Computed values

| compound | space group | case | experiment | method | remark | effective mass of electrons [mₑ] |
|---|---|---|---|---|---|---|
| GaAl2N3 | I4/mmm | -2.25% biaxial strain in the (100) plane, other dimensions held | - | DFT-PBEsol | - | 0.47 |
| rhombohedral KNbO3 | R3m | -0.75% biaxial strain in the (0001) plane | - | LAK | - | 1.05 |
| anti-CdCl2-type Cs2O | R-3m | - | - | DFT-PBEsol | - | 0.35 |
| In2O3 | C2/m, No. 12 | +1% (100) biaxial strain | unstrained In2O3 (cubic, Ia-3): electron mass 0.3 m_e | DFT (r2SCAN) | - | 0.18 |
| YPS4 | I-4, No. 82 | - | - | DFT-PBEsol | - | 1.39 |
| ScAlN2 | P-4m2, No. 115 | with the lattice vectors of GaAlN2 | - | DFT-PBEsol | - | 0.56 |
| nitratine (NaNO3) | - | P = 5 GPa | - | SCAN | doubtful | 2.81 |
| zinc blende CdTe | - | -1.2% (001) biaxial strain | unstrained CdTe (F-43m): electron mass 0.11 m_e (298 K) | DFT (r2SCAN) | - | 0.09 |
| NaSbF6 | Fm-3m | at 3 GPa | - | DFT (LDA) | - | 0.81 |
| CsRb3F4 | Pm-3m | - | - | DFT (LDA) | - | 0.43 |
| Li2P2Te3S3 | Cm, No. 8 | - | - | DFT-PBE | - | 0.73 |
| NaNCO | R3m, No. 160 | +1% (0001) biaxial strain | - | mBJ | - | 0.71 |
| tetragonal rutile SnO2 | - | - | electron mass 0.24 m_e (rutile) | DFT-PBE | - | 0.18 |
| SrS | Fm-3m | on the lattice of CaS | - | LAK | - | 0.38 |
| CaTa2O6 | P-31m, No. 162 | - | - | WC | - | 1.32 |
| KZnP | P-6m2, No. 187 | - | - | WC | - | 0.13 |
| SrAgP | P63/mmc, No. 194 | - | - | r²SCAN+rVV10 | - | 0.55 |
| hexagonal La2O2S | P-3m1 | +3% biaxial strain in the (0001) plane | - | DFT-PBEsol | - | 0.95 |
| NaLiTaNbS6 | R3 | - | - | DFT-PBE | - | 0.61 |
| fluorite CdF2 | Fm-3m, No. 225 | +2.4% (001) biaxial strain | unstrained CdF2 (Fm-3m): electron mass 0.4 m_e | DFT (r2SCAN) | - | 0.40 |
| GeC | R-3m, No. 166 | ε_[0001] = -1.2%, uniaxial | - | PBE+D3 | - | 0.31 |
| BaMg2Sb2 | P-3m1, No. 164 | - | - | GLLB-SC | - | 0.34 |
| CaCP2 | R-3m, No. 166 | - | - | DFT-PBEsol | doubtful | 0.23 |
| SnSiO4 | I-4, No. 82 | ε = -3.6% along [001], all other strain components zero | - | GLLB-SC | - | 0.66 |
| cubic BAs | F-43m, No. 216 | -1.2% (111) biaxial strain | - | DFT (r2SCAN) | - | 0.29 |
| KAgO | I4/mmm, No. 139 | - | - | DFT (r2SCAN) | - | 0.62 |
| 3C-GaP | - | P = 0.5 GPa | GaP (F-43m): electron mass 0.25 m_e (n-type, cyclotron mass, B along [100], pulsed-field cyclotron resonance) | MS2 | - | 0.33 |
| NaN3 | R-3m | - | - | r²SCAN+rVV10 | - | 1.46 |
| Ba2ZrSnO6 | P4/mmm, No. 123 | +1% (001) biaxial strain | - | DFT-PBEsol | - | 0.31 |
| Cu3LaAl2O6 | C2/m, No. 12 | - | - | DFT-PBEsol | doubtful | 0.64 |
| rock salt PbSe | Fm-3m, No. 225 | under biaxial strain of +2.25% in the (001) plane, other dimensions fixed | unstrained PbSe (Fm-3m): electron mass 0.3 m_e (density-of-states) | DFT-PBE | - | 0.13 |
| cubic SrF2 | Fm-3m, No. 225 | -1.5% (110) biaxial strain | - | vdW-DF-cx | - | 0.50 |